| formula | symmetry | case | method | remark | result |
|---|---|---|---|---|---|
| In1 P3 Si1 | Pnma | self-trapped hole | r2SCAN | no self-trapped carrier was found | polaron binding energy 0.00 eV |
| B2 In2 Mg1 O6 | P-1 | at 600 K | r2SCAN | - | a-axis lattice thermal conductivity of a single 100 nm grain 2.6 W/m·K; intragrain lattice thermal conductivity along b for a grain size of 100 nm 1.7 W/m·K; c-axis lattice thermal conductivity of a single 100 nm grain 1.2 W/m·K |
| GdAlO3 (100)/cubic CdS (110) interface | - | - | r2SCAN+rVV10 with HSE06 band edges | 4f levels left out | valence band offset E_v(GdAlO3) − E_v(CdS) -1.61 eV; conduction band offset E_c(GdAlO3) − E_c(CdS) 3.12 eV |
| Cs3K2AuSb2 | R-3m | - | PBEsol | - | heat of formation -0.48 eV atom⁻¹ |
| Au1 Ba8 Rh3 | R-3m | - | r2SCAN+rVV10 | - | electric field gradient (EFG) V_zz at rhodium nuclei -3.40 ×10²¹ V/m²; Rh quadrupolar asymmetry parameter η_Q 0.53 |
| Au1 Gd2 Rh1 | Amm2 | - | r2SCAN | - | nearest-neighbour bond length d(Gd–Rh) 2.81 Å; nearest-neighbour bond length d(Rh–Au) 2.90 Å |
| Co2 Fe1 Sn1 | P4/mmm | - | SevenNet-0 (machine-learned potential) | doubtful: it relaxed to a cell whose proportions differ from the given one's by over 8%; without LO-TO splitting | highest-frequency Γ mode without LO–TO splitting 235 cm⁻¹ |
| Fe1 P1 Se1 | P21/c | holes | r2SCAN+SOC | The undoped crystal's own electrons and holes change the coefficient by 10 μV/K or more up to 10¹⁸ per cm³ at 300 K, up to 10²⁰ at 600 K and up to 10²⁰ at 900 K, and the second set's often at heavier doping and lower temperature too. Those values, of which some even have their sign reversed, hang on the gap, and on giving electrons and holes the same relaxation time. r2SCAN usually makes a gap too narrow. HSE06 gives these bands a gap of 0.94 eV | peak relaxation-time-normalized power factor at room temperature 6.5 ×10¹⁰ W/(m K² s); peak relaxation-time-normalized power factor at 600 K 20 ×10¹⁰ W/(m K² s); peak relaxation-time-normalized power factor at 900 K 27 ×10¹⁰ W/(m K² s) |
| As1 Au1 Na1 Rb1 | P21/m | - | r2SCAN+rVV10 shifted to the HSE06 gap | - | calculated absorption onset relative to the band gap 0.39 eV; lowest photon energy with direct absorption coefficient α_dir ≥ 10 μm⁻¹ 1.46 eV; coefficient of direct absorption for 589 nm light 18 per μm; theoretical maximum power conversion efficiency of a 0.5 μm thick solar cell from direct absorption 21.4 % |
| Ge1 Li2 Mn9 O12 | P3m1 | - | r2SCAN+U, by a search for non-collinear orders | - | net magnetic moment (non-collinear calculation) 0.00 μB per formula unit |
| F4 Pd1 Sr1 | I4/mcm | - | GW (G0W0 from r2SCAN) | - | calculated E_g^dir 5.20 eV; Z factor at the valence band edge 0.78; Z factor at the conduction band edge 0.78; calculated E_gap with SO coupling 5.16 eV; calculated minimum vertical band gap in the presence of SOC 5.16 eV |
| Ca4 Cd1 Te5 | R-3m | - | r2SCAN+rVV10 | - | volume per atom 31.1 Å³/atom |
| Pt1 W1 | Pmma | - | r2SCAN | - | stiffness coefficient c11 635 GPa; stiffness coefficient c12 172 GPa; stiffness coefficient c13 199 GPa; stiffness coefficient c22 591 GPa; stiffness coefficient c23 198 GPa; stiffness coefficient c33 534 GPa |
| monoclinic HfO2 | - | -1% biaxial strain in the (010) plane | PBEsol | - | energy relative to the unstrained structure 2.098 meV per atom; mean biaxial stress (tension positive) -2.704 GPa |
| K2NiMo2O8 | Cmce | - | r2SCAN+U shifted to the HSE06 gap | - | n_a(589 nm) 1.88; refractive index along the b axis at 589 nm 1.89; index of refraction along c at a wavelength of 589 nm 1.90 |
| Ca1 Cu2 Pt1 | R3m | on the lattice of CaNiCu2 | r2SCAN | - | lowest optical-branch frequency at the BZ center (negative for an imaginary mode) 86.00 cm⁻¹ |